DFT results

r2SCAN with spin-orbit coupling predicts that As4Nb12Te12Tl in Cm has an average band spin splitting at the Fermi energy calculated with r2SCAN of 5 meV.